{"compound": "monoclinic distrontium silicide", "space_group": "P21/c", "method": "r2SCAN", "magnetic moment [μB/formula unit]": 0.00}